Calculations on a substitutional K impurity at the Ba site (K_Ba) in BaSm2PtO5 in P4/mbm, No. 127 (in the growth that favours it most) with r²SCAN with HSE06 band edges (remark: further charges may be stable) yield a formation energy at the VBM for charge state -1 of 1.14 eV.